Calculated properties

HSE06 gives Ag3PO4 in I-42m a ΔE$_{f}$ of -1.1 eV per atom. Experimentally, Ag3PO4 (P-43n) has a formation enthalpy of -988.31 kJ/mol. r2SCAN predicts that GdLu$_{2}$H$_{3}$O$_{3}$ in I$\bar{4}$m2 has a largest atomic magnetic moment of 6.84 μ_B, a volume magnetization μ$_{0M}$ of 0.00 T and a ferromagnetic stabilization energy relative to the lowest competing magnetic order of -3 meV per magnetic atom.